[r²SCAN] tetragonal Rh-Al compound RhAl5 [No. 140]: bulk resistivity times mean free path along the axis where the product is largest = 28.2 ×10⁻¹⁶ Ω m²
[r²SCAN] ScMg3 [P4/mmm]: bulk resistivity times mean free path along the axis where the product is largest = 13.7 ×10⁻¹⁶ Ω m²
[r²SCAN] YMgNi2Ge2 [P-3m1]: bulk resistivity times mean free path along the axis where the product is largest = 17.7 ×10⁻¹⁶ Ω m²
[r²SCAN] orthorhombic Ni-Rh-Pt compound NiRh5Pt6 [No. 71]: bulk resistivity times mean free path along the axis where the product is largest = 7.54 ×10⁻¹⁶ Ω m², spin polarization of the current = -26 %